Calculated properties

Crystal, Case, Method, "Ordering energy ΔE_ord from a machine-learned interatomic potential, in cells optimised with that potential and not with DFT [meV atom⁻¹]"
chalcopyrite-type BeSiP2, pair: Be Si, "a learned potential, in random cells that it relaxed and DFT didn't", 110